Simulation summary

formula & space group & case & theory & remark & formation energy with the Fermi level at midgap [eV] \\
\hline
Mg$_{3}$ZnO$_{4}$ & #65 & Mg$_{\mathrm{Zn}}$, at the defect's most favorable μ limit & r2SCAN with HSE06 band edges & Its formation energy is below zero at every Fermi level, so either the crystal takes up this defect in bulk, or a competing phase that would limit it isn't listed & -0.29 \\
BiMg2O2(PO4) & Pnma & Bi vacancy, in the growth that favours it most & r2SCAN with HSE06 band edges & - & 3.17 \\
Cd$_{3}$SeS$_{2}$ & #43 & Dy$_{\mathrm{Cd}}$, Wyckoff site 16b, x = 0.0, y = 0.25, z = 0, growth conditions minimizing the defect formation energy & r2SCAN+rVV10 with HSE06 band edges & - & 0.43 \\
2H-MoS$_{2}$ & - & Au$_{\mathrm{i}}$, at the defect's most favorable μ limit & r2SCAN+rVV10 with HSE06 band edges & further charges may be stable & 2.60 \\
Sr2GaSiP & P21/m & Ga vacancy, in the growth that favours it most & r2SCAN+rVV10 with HSE06 band edges & - & 0.49 \\
BeZnSi$_{2}$As$_{4}$ & #82 & H$_{\mathrm{i}}$, at the defect's most favorable μ limit & r2SCAN with HSE06 band edges & - & 1.99 \\
B20 RuGe & P213 & P on Ge's site, in the growth that favours it most & r2SCAN with HSE06 band edges & further charges may be stable & 0.48 \\
orthorhombic perovskite ScAlO$_{3}$ & - & N$_{\mathrm{O}}$, defect on 8d at 0.19, 0.56, 0.69, under the growth conditions where it forms most easily & r2SCAN with HSE06 band edges & further charges may be stable & 1.49 \\